## Mo2Ta3Nb4 in P-3m1
PET-OMAD-S (machine-learned potential) results
unit cell volume (Z = 1): 153.1 Å³

## ZnGaScO4 in R3m
r²SCAN results
unit cell volume (hexagonal axes): 236.5 Å³
number of formula units Z: 3